r2SCAN run on CeNiRu2B2 (space group Cmmm) finished: unit cell volume = 149.6 Å³, number of atoms in the cell = 12, volume per atom = 12.47 Å³
r2SCAN run on CaLaAuCu (space group F-43m) finished: unit cell volume (16 atoms) = 387.8 Å³
PBEsol run on Ag1 Br2 Cl3 Li2 Na2 (space group Imm2) finished: conventional cell volume = 418.5 Å³, number of atoms in the cell = 20
r2SCAN run on Ag1 Cu3 Nb6 (space group Amm2) finished: unit-cell volume (20 atoms) = 323.5 Å³, volume per atom = 16.17 Å³
rVV10 run on S2 Se2 Sn1 W1 (space group P-6m2) finished: volume of the unit cell = 133.4 Å³, number of formula units Z = 1, volume per atom = 22.24 Å³
MACE-MPA-0 (machine-learned potential) run on Cu1 Ta1 (space group R-3m) finished: volume of the conventional unit cell (hexagonal axes) = 91.62 Å³, number of atoms in the cell = 6
LDA run on InGa3O6 (space group Cm) finished: unit cell volume = 213.2 Å³, number of formula units Z = 2, volume per atom = 10.66 Å³
r2SCAN+rVV10 run on Hg4 Te5 Zn1 (space group R3m) finished: cell volume (hexagonal axes) = 1001 Å³, number of atoms in the cell = 30
r2SCAN+rVV10 run on Ga1 N1 O4 Sn1 (space group Pmn2_1) finished: cell volume (Z = 10) = 879.2 Å³, volume per atom = 12.56 Å³
r2SCAN run on Ba2 Ga3 Zn1 (space group P6/mmm) finished: unit cell volume = 345.6 Å³, number of atoms in the cell = 12
r2SCAN+rVV10 run on As1 Hg1 Se2 (space group R-3m) finished: volume of the conventional unit cell (hexagonal axes, 12 atoms) = 274.1 Å³, volume per atom = 22.84 Å³
PET-OMat-S (machine-learned potential) run on As2 Ca1 Cu2 (space group I4/mmm) finished: unit cell volume (10 atoms) = 181.5 Å³
MACE-MPA-0 (machine-learned potential) run on Cs2 Hg3 S8 Sn2 (space group P-1) (remark: doubtful: it relaxed to a cell whose proportions differ from the given one's by over 8%) finished: conventional cell volume = 503.3 Å³, number of atoms in the cell = 15
r2SCAN run on Lu1 O6 Ta1 Ti1 (space group P-31c) finished: volume of the unit cell = 218.7 Å³, number of atoms in the cell = 18, volume per atom = 12.15 Å³
MS2 run on ZnSb2O6 (space group P42/mnm) finished: unit cell volume (18 atoms) = 205.7 Å³
RPBE+U run on Ca3 O4 V1 (space group Pm-3m) finished: conventional cell volume (Z = 1) = 109.8 Å³
r2SCAN+rVV10 run on Cl7 Mg2 Tl3 (space group Cmmm) finished: cell volume = 598.1 Å³, number of atoms in the cell = 24, volume per atom = 24.92 Å³
r2SCAN run on Ir4 K1 O24 Sr7 Ta4 (space group P-4) finished: unit cell volume = 503.6 Å³, number of atoms in the cell = 40
PBEsol run on F6 Mo1 V1 (space group R-3) finished: unit-cell volume (hexagonal axes) = 319.8 Å³, number of formula units Z = 3
MACE-MPA-0 (machine-learned potential) run on Co4 Mn1 (space group P-1) (remark: doubtful) finished: unit cell volume = 57.50 Å³, number of formula units Z = 1
PBEsol run on Cu2 Ge1 O3 (space group Cc) finished: volume of the unit cell (24 atoms) = 293.4 Å³
HSEsol run on C54 TiGe2 (space group Fddd) finished: unit cell volume (Z = 8) = 365.6 Å³
PET-MAD-S 1.6+D3(BJ) (machine-learned potential) run on Mo1 S3 Se1 W1 (space group P3m1) finished: cell volume V (6 atoms) = 111.2 Å³, volume per atom = 18.53 Å³
PBEsol run on Cu2 Ta1 Ti1 (space group Fm-3m) finished: volume of the conventional unit cell = 227.8 Å³, number of formula units Z = 4
r2SCAN run on BeTiO3 (space group R-3c) finished: unit cell volume (hexagonal axes, 30 atoms) = 270.9 Å³
r2SCAN+rVV10 run on Ba6 Se5 Te1 (space group C2/m) finished: cell volume V (Z = 2) = 893.5 Å³
r2SCAN run on Au1 Ba2 Cu1 (space group P4/mmm) finished: volume of the unit cell = 124.3 Å³, number of formula units Z = 1
rVV10 run on C8H7NO2 (space group P2_1) finished: unit-cell volume = 342.0 Å³, number of atoms in the cell = 36
r2SCAN run on Hf4NiB (space group Pc) finished: unit-cell volume = 824.6 Å³, number of formula units Z = 8, volume per atom = 17.18 Å³
optB88-vdW run on Al3 Pd2 Rh1 Zr3 (space group P-62m) finished: cell volume V (Z = 1) = 159.1 Å³, volume per atom = 17.68 Å³
r2SCAN run on C2 Mn1 N2 Pt1 (space group I-4m2) finished: conventional cell volume = 161.6 Å³, number of atoms in the cell = 12
r2SCAN run on O6 Si2 Sn1 (space group C2) finished: unit cell volume (Z = 2) = 252.3 Å³